First-principles data

compound & symmetry & system & theory & dilatation ΔV/V [%] \\
\hline
Cd$_2$PbSeTe$_2$ & P3m1, #156 & at 1 GPa & HSE06 & -2.651 \\
Al$_2$In$_4$NAs$_5$ & P3m1, #156 & at 1.5 GPa & r²SCAN & -2.068 \\
In$_2$Ca$_3$O$_6$ & I4/mmm, #139 & at 12 GPa & r²SCAN & -8.348 \\
AlB$_2$N$_2$P & I-4m2, #119 & at 5 GPa & r²SCAN & -2.145 \\
CuAgCaSi$_2$ & I-4m2, #119 & at 1.5 GPa & r²SCAN & -1.583 \\
WNb$_2$HfC$_3$ & R3m, #160 & at 1.5 GPa & r²SCAN & -0.540 \\
In$_2$PSb & P-4m2, #115 & at 3 GPa & r²SCAN & -4.453 \\
LuBaO$_6$Br & P312, #149 & at 3 GPa & r²SCAN & -3.544 \\
Ge3Bi2Se6 & R3m & at 1.5 GPa & r2SCAN+rVV10 & -4.150 \\
Ti$_2$SrEuO$_6$ & I-42m, #121 & at 4 GPa & GGA-PBEsol & -2.025 \\
carbon dioxide & R-3c, #167 & at 4 GPa & HSE06+D3 & -22.17 \\
LuAgS2 & I41md & at 6 GPa & HSE06 & -7.657 \\